AlLu2Ru (P4/mmm, No. 123) by r²SCAN → unit cell volume (Z = 2) 158.7 Å³, volume per atom 19.84 Å³
MgSe2Zn (R3m, No. 160) by PET-OMAD-S (machine-learned potential) → volume of the unit cell (hexagonal axes) 290.6 Å³, number of formula units Z 3
Ge2Pd8Si (C2/m, No. 12) by r²SCAN → cell volume (Z = 2) 327.1 Å³
GeHfS6Zr (P3m1, No. 156) by rVV10 → volume of the unit cell (Z = 1) 198.0 Å³